[DFT (r2SCAN)] Ca2Ir4PtB4 (Fmmm, no. 69): number of electrons in occupied 5d states per Ir atom = 8.0, occupied Ir 5d band centre relative to EF = -3.86 eV, number of electrons in occupied 5d states per Pt atom = 8.8, occupied Pt 5d band centre relative to EF = -4.60 eV, number of electrons in occupied 2p states per B atom = 2.6, occupied B 2p band centre relative to EF = -4.77 eV
[r²SCAN with spin–orbit coupling] InAl2N3 (Cmc21, no. 36), negative charge carriers (e⁻): S at carrier concentration 1e+18 cm⁻³ and T = 900 K = -474 μV/K, S at carrier concentration 1e+19 cm⁻³ and T = 900 K = -280 μV/K, S at carrier concentration 1e+20 cm⁻³ and T = 900 K = -114 μV/K
[r²SCAN+rVV10] Cs2AgErCl6 (Fm-3m): formation enthalpy = -2.24 eV atom⁻¹
[DFT (r2SCAN)] Li3U3S8 (R-3m, no. 166): atomic volume = 24.1 Å3/atom
[PBEsol+DMFT] RuO2 (ruthenium dioxide) (Pa-3, no. 205): maximum PM-phase persistent d-shell moment = 0.514 Bohr magnetons, maximum short-time (τ = 0) d-shell moment = 1.676 Bohr magnetons
[DFT (r2SCAN)] Nb3Be2 (P4/mbm, no. 127): CIELAB lightness = 77, a* value = 0.00, b* = 2, chroma C* = 2
[r²SCAN+U] K3U2ZrO9 (P3m1): EFG tensor eigenvalue Vzz for Zr = 0.49 ×10²¹ V/m², EFG asymmetry parameter η at the Zr site = 0.00, unsigned quadrupole coupling constant (QCC) of Zr = 2.07 MHz, frequency of the uppermost Zr NQR line = 0.621 MHz
[PBE0] α-alumina, (Zn_{Al}–Y_{Al}) defect complex: (2+/1+) thermodynamic transition level above the valence band edge = 0.49 eV, (1+/0) thermodynamic transition level above the valence band edge = 1.05 eV, (0/1−) thermodynamic transition level above the valence band edge = 1.64 eV